Calculated properties

[r2SCAN] rock salt CsCl (Fm-3m, No. 225): formation enthalpy = -2.24 eV/atom [measured: CsCl (Pm-3m): formation enthalpy = -442.8 kJ/mol (298 K)]